[r²SCAN] Ca2IrGa7 [P-4m2]: ε″ (interband, 3 eV) = 14, ε″ (interband, 5 eV) = 7.3
[r²SCAN] LaPd2PtGe [I4mm]: worst-axis resistivity scaling figure of merit ρ0 × λ = 18.4 ×10⁻¹⁶ Ω m²
[SOGGA] Al2Co2Ru2NbTa [P-4m2], (2,2) superlattice: net magnetic moment μ = 0.24 μB/atom
[r²SCAN] Sc4OsHg3 [P4/mmm]: ε″ (interband, 3 eV) = 12, ε″ (interband, 5 eV) = 11
[evGW0] AlN [F-43m]: calculated band gap = 5.50 eV; vs experiment: band gap = 5.34 eV (zinc blende, indirect)
[GGA-PBEsol] ZrTaIr2 [Pm]: bulk modulus K = 237 GPa
[r2SCAN+rVV10] ScZnTe [R-3m]: Sc NQCC (absolute value) = 9.08 MHz, highest nuclear quadrupole resonance frequency of scandium = 1.94 MHz, Te-site Vzz = 20.9 ×10²¹ V/m², EFG asymmetry parameter η at the Te site = 0.00
[r²SCAN] (100)-oriented L12 ZnPt3 surface, terminated by 2 Pt over PtZn: workfunction = 5.53 eV